According to TASK, PbBrI (space group R-3m, No. 166) (pressure: 2 GPa) has a theoretical bandgap energy of 3.35 eV.
According to DFT-HSE06, Rb3TlO2 (space group Pmmn, No. 59) has a theoretical bandgap energy of 1.63 eV.
At the r2SCAN+U level, YNiNbO5 (space group P-1, No. 2) shows a theoretical bandgap energy of 2.38 eV.
According to DFT-HSE06, Au2AgAl (space group P4/mmm, No. 123) has a theoretical bandgap energy of 0.00 eV.